Simulation summary

DFT-LDA run on Al₂PAs in Pmn2₁, No. 31 finished: volume of the conventional unit cell = 169.0 Å³, number of formula units Z = 2
PET-OMAD-S (machine-learned potential) run on HfPtSi in Pnma, No. 62 finished: volume of the conventional unit cell = 189.4 Å³, number of atoms in the cell = 12
PBE+D3(BJ) run on 4H-SiC finished: volume of the conventional unit cell = 82.19 Å³, number of formula units Z = 4
DFT (r2SCAN) run on K₂NaP in P6₃/mmc, No. 194 finished: volume of the conventional unit cell (8 atoms) = 240.6 Å³
r2SCAN+U run on PmPuO4 in R-3m finished: volume of the conventional unit cell (hexagonal axes) = 238.3 Å³, number of atoms in the cell = 18
DFT (PBEsol) run on OsGeSi in P4mm, No. 99 finished: volume of the conventional unit cell (3 atoms) = 46.02 Å³
DFT (r2SCAN) run on ordered Sr₂Sb₀.₅As₀.₅ in P4/mmm, No. 123 finished: volume of the conventional unit cell (6 atoms) = 221.8 Å³, volume per atom = 36.97 Å³
DFT (r2SCAN) run on B2 LaCd finished: volume of the conventional unit cell = 60.79 Å³, number of atoms in the cell = 2
LAK run on δ-CsPbI3 in Pnma finished: volume of the conventional unit cell = 953.6 Å³, number of atoms in the cell = 20
hybrid DFT (HSE06) run on Na₂CdSiSe₂S₂ in C2, No. 5 finished: volume of the conventional unit cell (16 atoms) = 367.6 Å³
DFT (r2SCAN) run on KI in Pm3̄m, No. 221 finished: volume of the conventional unit cell = 79.11 Å³, number of atoms in the cell = 2
HISS+SOC run on Sr₂Cu₃O₅ in Cmmm, No. 65 finished: volume of the conventional unit cell (20 atoms) = 260.3 Å³